{"formula": "aluminum antimonide (AlSb)", "case": "-3% uniaxial strain along [111], other dimensions held", "xc": "hybrid DFT (HSE06)", "theoretical band gap Eg [eV]": 1.5, "observed": "unstrained AlSb (zincblende, F-43m): band gap = 1.58 eV (300 K)"}
{"formula": "GaAu3", "sg": "Cmcm", "xc": "hybrid DFT (HSE06)", "theoretical band gap Eg [eV]": 0.0}
{"formula": "Al4Sb3Se", "sg": "Pmm2", "case": "on the lattice of Sc4Sb3Se", "xc": "DFT (PBEsol)", "theoretical band gap Eg [eV]": 0.0}
{"formula": "Ni6PtMn2", "sg": "C2/m", "xc": "MS1", "theoretical band gap Eg [eV]": 0.0}